Computed values

HSE run on BiAlNi2Ti2 [No. 122], Sn substitutional on Bi finished: charge-state transition level (0/-1) referenced to the VBM = 0.03 eV, charge-state transition level (0/-1) under the CBM = 0.64 eV
r²SCAN run on Cr2VSe4 [C2/m] finished: hole effective mass perpendicular to the bc plane = 1.0 m_e, hole effective mass along b = 1.0 m_e, c-axis hole effective mass = 1.6 m_e
HSE run on amorphous Hf2Si2O5N2, Ni on Si's site, mean over sites (remark: this method failed its lab check in oxides; a learned potential made the glass) finished: charge-state transition level (-2/-3) referenced to the VBM = 3.84 eV, charge-state transition level (-2/-3) under the CBM = 0.55 eV
r2SCAN+rVV10 run on Ba3SiS5 [No. 62], T = 600 K finished: a-axis lattice thermal conductivity = 0.60 W/(m·K), LTC along the b-axis = 0.71 W/(m·K), phonon thermal conductivity parallel to c = 0.66 W/(m·K)